First-principles data

crystal & symmetry & method & unit-cell volume [Å³] & number of atoms in the cell \\
\hline
FrY2CuS4 & Cmcm & DFT-r2SCAN & 792.6 & 32 \\